First-principles data

crystal, space group, system, theory, remark, result, measured
Hf2V3Pt, R-3m, +1.5% uniaxial strain along [0001], DFT-HSE06, without LO-TO splitting, ω_max(Γ) 310 cm⁻¹, -
C7H9Br4NTi, Aea2, -, r2SCAN+rVV10 shifted to the HSE06 gap, -, long-wavelength refractive index 1.90; high-frequency dielectric constant 3.63; refractive index at 589 nm 2.00; optical birefringence (λ → ∞) 0.022; birefringence (λ = 589 nm) 0.045; V_d 11, -
K2CdSbH, "P21/m, no. 11", "(010) surface, 9.6 Å thick", AM05, -, surface electron affinity (EA) 1.43 eV, -
V5Mn4Ga, "P4/mmm, no. 123", -, DFT-r2SCAN, -, density of states at the Fermi energy 0.73 per eV per atom, -
Rb4SSe, R-3m, -, PET-OMAD-S+D3(BJ) (machine-learned potential), -, lowest ω_opt(Γ) (< 0 if imaginary) 40.92 cm⁻¹, -
C3O6N8, "P21212, no. 18", -, "at 0 K, r2SCAN+rVV10", -, maximum clamped Pockels coefficient r^S 3.69 pm/V; largest product of refractive index cubed and clamped Pockels coefficient 15.9 pm/V; clamped (n³r/ε)_max with ε along the field 4.50 pm/V, -
C14H10Br2, "P21/c, no. 14", external pressure of 0.5 GPa, PBEsol+D3(BJ), -, theoretical smallest direct gap 3.400 eV, -
AlCuF6, "R-3, no. 148", -, DFT-HSE06, -, theoretical band gap E_g 3.64 eV, -
La3In on β-Ga2O3(001), -, -, DFT-r2SCAN, -, specific interface energy γ_i -4.77 J/m^2, -
DyCu2InO4, "P-3m1, no. 164", -, DFT-r2SCAN, -, m_e* (DOS) 0.58 m_e; conduction-band effective DOS at 300 K 1.1e+19 cm⁻³; energy of the next conduction band above the lowest one 2.39 eV; m_h* 3.2 m_e; hole DOS effective mass 11 m_e; effective density of states at the valence band edge at 300 K 9.1e+20 cm⁻³, -
stibiocolumbite (NbSbO4), -, T = 300 K, DFT-r2SCAN, -, percentage ratio of third-order to harmonic forces under classical thermal sampling 14; percent of heat-carrying phonon scattering due to four-phonon processes 14; Wigner coherence term as a percentage of total κ_L 29, -
KY(BH4)4, "Cmcm, no. 63", -, r2SCAN + spin-orbit coupling, -, VB spin splitting 0.00 meV; valence-band spin-splitting constant 0.00 eV Å; SOC-induced conduction-band spin splitting 0.00 meV; spin-splitting coefficient α_CB 0.00 eV Å, -
orthorhombic CaBr2, -, -, r2SCAN and r2SCAN+rVV10, -, highest polar LO phonon frequency 262 cm⁻¹, -
La3IrAl3Si2, P-62m, "(10-10) surface, ending in La over Si", DFT-r2SCAN, -, "surface relaxation Δz of the outer La atoms (relative to the slab center, outward positive) -0.05 Å", -
Fm-3m Pd(100)/Pm-3m SrTiO3(100), -, -, r2SCAN+rVV10, this method failed a lab check: work of separation, work of separation W_sep 1.87 J/m^2, -
PtCrTe4, "P2/m, no. 10", -, r2SCAN+rVV10, -, ρλ along the worst axis 46.5 ×10⁻¹⁶ Ω m², -
macedonite (PbTiO3), -, -, r2SCAN+rVV10, -, bulk modulus K 90 GPa, "bulk modulus 85.7 GPa (tetragonal perovskite, X-ray diffraction)"
C2/m CuAl(001)/Fm-3m MgO(100), -, -, r2SCAN+rVV10, this method failed a lab check: work of separation, work of separation W_sep 0.879 J/m^2, -
LaCuGe, "I41md, no. 109", -, DFT-r2SCAN, -, "abs. cross section per particle volume (small sphere in water, 400–700 nm) 16 μm²/μm³; abs. cross section per particle volume (small sphere in water, 700–1350 nm) 6.2 μm²/μm³", -
Mo2Pb3Sb, "Fmm2, no. 42", lattice parameters set to Mo2Sn3Sb values, SOGGA11, -, DOS within ~0.2 eV of E_F 0.543 states/eV per atom, -
CsTbS2, "P63/mmc, no. 194", conduction-band electrons, r2SCAN + spin-orbit coupling, -, peak τ-scaled power factor σS²/τ at 300 K 11 ×10¹⁰ W/(m K² s); peak τ-scaled power factor σS²/τ at 600 K 30 ×10¹⁰ W/(m K² s); peak τ-scaled power factor σS²/τ at 900 K 51 ×10¹⁰ W/(m K² s), -
gupeiite (Fe3Si), -, -0.8% [001] uniaxial strain, PET-OMat-S (machine-learned potential), without LO-TO splitting, ω_max(Γ) 339 cm⁻¹, -
La5CO4, Immm, -, DFT-r2SCAN, -, average volume per atom 17.9 A^3/atom, -
LaPtAs, "I41md, no. 109", -, HSE03, -, DOS within ~0.2 eV of E_F 0.368 states/eV per atom; G_VRH 43.68 GPa; E_Hill 116.2 GPa; single-crystal elastic constant C11 171.0 GPa; single-crystal elastic constant C12 76.39 GPa; single-crystal elastic constant C13 81.03 GPa, -
Ca3ZnAl3Ge2, "P-62m, no. 189", -, DFT-r2SCAN, -, density of states at the Fermi energy 0.30 per eV per atom, -
Ag3TeS, "P-1, no. 2", -, DFT-r2SCAN, -, stiffness matrix element C24 -1.3 GPa; stiffness matrix element C25 -2.3 GPa; stiffness matrix element C26 8.7 GPa; stiffness matrix element C34 -0.9 GPa; stiffness matrix element C35 -3.2 GPa; stiffness matrix element C36 6.7 GPa, -
LuScInF7, Immm, -, N12, -, harmonic mean of the directional hole effective masses 3.652 m_e; median energy of optical transitions 8.590 eV, -
Rb2TaMnF6, Fm-3m, -, DFT-r2SCAN, doubtful: a reported test of magnetic order or of stability may not show what is said of it, net magnetic moment μ 0.20 μ_B/atom, -
Pt5SiSb, P4/mmm, -, DFT-r2SCAN, -, "free-carrier plasma frequency 3.84 eV; root-mean-square Fermi velocity 4.60 ×10⁵ m/s; ρ_0λ product 16.4 ×10⁻¹⁶ Ω m²; ω_p,min 3.46 eV; maximum Drude plasma frequency 4.51 eV; product of resistivity and electron mean free path along the most favourable axis 11.6 ×10⁻¹⁶ Ω m²", -
Ba3CdGe2O8, "P-3m1, no. 164", -, DFT-r2SCAN, -, convex hull distance ΔE_hull 10 meV/atom; cohesive energy 5.12 eV/atom; crystal density 5.95 g/cm³, -
Ga4B3Sb7, "R3, no. 146", -, DFT-PBEsol, -, theoretical smallest direct gap 0.891 eV, -
Am2PN4, "Pnma, no. 62", -, DFT-r2SCAN, -, "free-carrier plasma frequency 1.13 eV; root-mean-square Fermi velocity 1.07 ×10⁵ m/s; ρ_0λ product 44.6 ×10⁻¹⁶ Ω m²; ω_p,min 0.85 eV; maximum Drude plasma frequency 1.46 eV; product of resistivity and electron mean free path along the most favourable axis 27.9 ×10⁻¹⁶ Ω m²", -